We ran r²SCAN on Ruddlesden-Popper SnBa2O4 and found that its lowest optical phonon frequency at Γ (imaginary shown as negative) is 90.73 1/cm, its ε_∞ (isotropic average) is 3.990, its long-wavelength index of refraction (isotropic average) is 1.998 and its Δn (n_e − n_o) is 0.027.
We ran PBEsol on theta-Al2O3 (space group C2/m) (-1% biaxial strain in the (001) plane) and found that its lowest optical phonon frequency at Γ (imaginary shown as negative) is 184.8 1/cm, its ε_∞ (isotropic average) is 3.202 and its long-wavelength index of refraction (isotropic average) is 1.790. Experiment gives unstrained Al2O3 (corundum, R-3c) a refractive index of 1.76 (average value). Experiment gives unstrained Al2O3 (phase not stated) an electronic permittivity of 3.1 (from n squared).
When Rb2Na2HgAs2 (space group R-3m) (on the lattice of K2Na2HgAs2) is calculated with PBEsol, the lowest optical phonon frequency at Γ (imaginary shown as negative) is 21.79 1/cm.
We ran PBEsol on mercury molybdenum oxide (HgMoO4) (space group C2/c, monoclinic) and found that its lowest optical phonon frequency at Γ (imaginary shown as negative) is 60.97 1/cm, its ε_∞ (isotropic average) is 5.491 and its long-wavelength index of refraction (isotropic average) is 2.343.
When tin scandium telluride (SnSc4Te7) (space group P-3m1, trigonal) is calculated with rVV10, the lowest optical phonon frequency at Γ (imaginary shown as negative) is 15.80 1/cm.
We ran MACE-MPA-0 (machine-learned potential) on BaInPdCd (space group R3m) and found that its lowest optical phonon frequency at Γ (imaginary shown as negative) is 53.13 1/cm.
When In6BAs7 (space group R3m, rhombohedral) is calculated with r²SCAN, the lowest optical phonon frequency at Γ (imaginary shown as negative) is 26.26 1/cm.
We ran HSE03 on platinum germanide (PtGe2) (space group Fm-3m, cubic) and found that its lowest optical phonon frequency at Γ (imaginary shown as negative) is 164.8 1/cm.
We ran HSE06 on Cu3AsS4 (space group P-43m, cubic) (external pressure of 0.5 GPa) and found that its lowest optical phonon frequency at Γ (imaginary shown as negative) is 67.45 1/cm.
We ran PBEsol on HgCdSTe (space group Cm, monoclinic) (under +1.2% shear between [010] and [001]) and found that its lowest optical phonon frequency at Γ (imaginary shown as negative) is 21.52 1/cm.
We ran PET-OMAD-S (machine-learned potential) on Mg2SiGeSe6 (space group R3, rhombohedral) and found that its lowest optical phonon frequency at Γ (imaginary shown as negative) is 91.69 1/cm.
When the W-Mo compound W3Mo5 (space group P4/mmm, tetragonal) (at the lattice parameters of W3Cr5) is calculated with MACE-MPA-0 (machine-learned potential), the lowest optical phonon frequency at Γ (imaginary shown as negative) is 93.83 1/cm.
When tin silicide (Sn3Si5) (space group R3m, rhombohedral) (external pressure of 4 GPa) is calculated with MACE-MPA-0 (machine-learned potential), the lowest optical phonon frequency at Γ (imaginary shown as negative) is 47.24 1/cm.
When β-Sn ([100] axis strained uniaxially by -3.6%) is calculated with r²SCAN, the lowest optical phonon frequency at Γ (imaginary shown as negative) is 42.40 1/cm, the EPC constant λ is 0.868 and the electronic mean free path ℓ at 300 K is 8.266 nm. In the lab, unstrained Sn (I41/amd) shows an electron–phonon coupling constant of 0.7.
We ran PET-MAD-S 1.6 (machine-learned potential) on zincblende BP ([001] axis strained by -2.4%, remaining dimensions unchanged) and found that its lowest optical phonon frequency at Γ (imaginary shown as negative) is 825.9 1/cm.
When Nb2PdSi2 (space group Immm) (+1.5% uniaxial strain along [100]) is calculated with HSE06, the lowest optical phonon frequency at Γ (imaginary shown as negative) is 110.0 1/cm.
When ScSbMn2O6 (space group R3, rhombohedral) is calculated with r²SCAN (remark: not the ground state), the lowest optical phonon frequency at Γ (imaginary shown as negative) is 135.0 1/cm.
When barium nickel bismuth oxide (BaNiBiO6) (space group P312, trigonal) (at the lattice parameters of BaPtBiO6) is calculated with HSE06 (remark: doubtful: the run may have ended in a false, metastable or unconverged electronic or spin state), the lowest optical phonon frequency at Γ (imaginary shown as negative) is -1537 1/cm.
We ran r²SCAN on AgCuSrGeS3Se (space group P1, triclinic) (external pressure of 4 GPa) and found that its lowest optical phonon frequency at Γ (imaginary shown as negative) is 32.58 1/cm.
When Cu3Au-type Cu3Pt (ε_biax = +1.2% in the (001) plane) is calculated with MEAM (force field), the lowest optical phonon frequency at Γ (imaginary shown as negative) is 102.8 1/cm.
When yttrium gallium hydride (YGaH6) (space group R-3m, rhombohedral) is calculated with PBEsol, the lowest optical phonon frequency at Γ (imaginary shown as negative) is 127.8 1/cm.
When In3SbSe2 (space group I4/mmm, tetragonal) ([110] axis strained uniaxially by +1.6%) is calculated with PBEsol, the lowest optical phonon frequency at Γ (imaginary shown as negative) is 16.23 1/cm.
When beta-HgS (space group F-43m) (+1% biaxial strain in the (001) plane) is calculated with optPBE-vdW, the lowest optical phonon frequency at Γ (imaginary shown as negative) is 143.8 1/cm.
When lutetium zirconium nitride (Lu2ZrN3) (space group P-3m1, trigonal) is calculated with PET-OMAD-S (machine-learned potential), the lowest optical phonon frequency at Γ (imaginary shown as negative) is 107.7 1/cm.